Cr$_2$NiRh$_2$ intermetallic (C2/m)
functional: r²SCAN
cell volume (10 atoms): 129.2 Å³

Na$_2$YAgI$_2$Br$_4$ (P1)
functional: DFT-LDA
cell volume (Z = 1): 307.2 Å³
volume per atom: 30.72 Å³

HfIrGa$_5$ intermetallic (P4/mmm)
functional: r²SCAN
cell volume (7 atoms): 118.0 Å³

Ni$_4$Cu$_5$ intermetallic (I4/mmm)
functional: EAM (force field)
cell volume (Z = 2): 205.4 Å³

potassium vanadium tungsten chloride (KVWCl$_6$) (P1)
functional: HSE
cell volume (Z = 1): 269.1 Å³

ZrPdAl (Imma)
functional: SevenNet-l3i5 (machine-learned potential)
cell volume: 208.9 Å³
number of formula units Z: 4

NiPtTe10 (C2/m)
functional: HSE
cell volume: 695.8 Å³
number of formula units Z: 2

ThNH (P6$_3$/mmc)
functional: HSEsol
cell volume: 72.60 Å³
number of atoms in the cell: 6

zirconium germanide (Zr$_2$Ge) (P-62m)
functional: PET-OMAD-S (machine-learned potential)
cell volume (Z = 3): 177.3 Å³
volume per atom: 19.70 Å³

ordered InSe$_{0.75}$S$_{0.25}$ (Pm)
functional: HSE06+D3
cell volume: 234.2 Å³
number of atoms in the cell: 8

WAu$_3$ intermetallic (Fm-3m)
functional: EAM (force field)
cell volume: 278.7 Å³
number of atoms in the cell: 16
volume per atom: 17.42 Å³

zinc-blende HgSe (F-43m)
functional: Stillinger-Weber (force field)
cell volume: 225.2 Å³
number of formula units Z: 4

hafnium boride (Hf$_5$B$_2$) (Cmc2$_1$)
functional: r²SCAN
cell volume (28 atoms): 475.2 Å³
volume per atom: 16.97 Å³

WIrRh$_2$ intermetallic (Cmcm)
functional: BEEF-vdW
cell volume: 233.8 Å³
number of formula units Z: 4

strontium oxide (SrO) (P6$_3$/mmc)
functional: r²SCAN
cell volume: 67.65 Å³
number of formula units Z: 2

chalcopyrite CdSnAs$_2$
functional: r²SCAN
cell volume (Z = 4): 454.6 Å³

stannite Ag$_2$CdGeSe$_4$
functional: PET-MAD-S 1.6 (machine-learned potential)
cell volume: 422.5 Å³
number of formula units Z: 2
volume per atom: 26.41 Å³

NbTiGe2 (Pmmm)
functional: GGA-PBEsol
cell volume: 63.96 Å³
number of formula units Z: 1
volume per atom: 15.99 Å³

tantalum niobium germanide (Ta$_2$NbGe$_6$) (C222)
functional: PET-OMat-S (machine-learned potential)
cell volume (Z = 2): 296.3 Å³

Mg$_2$SnSiAs$_4$ (I-4)
functional: DFT-LDA
cell volume (16 atoms): 395.0 Å³
volume per atom: 24.69 Å³

Fr3CsAt4 (Im-3m)
functional: r²SCANh
cell volume: 864.8 Å³
number of atoms in the cell: 16

Nb$_2$V$_3$W$_3$ intermetallic (Cmmm)
functional: HSE
cell volume: 244.7 Å³
number of formula units Z: 2

Ga$_5$AlN$_5$Sb (Cm)
functional: GGA-PBEsol
cell volume (24 atoms): 338.5 Å³
volume per atom: 14.10 Å³

copper cadmium indium selenide (Cu$_2$CdIn$_2$Se$_5$) (C222$_1$)
functional: r²SCAN
cell volume (Z = 4): 1015 Å³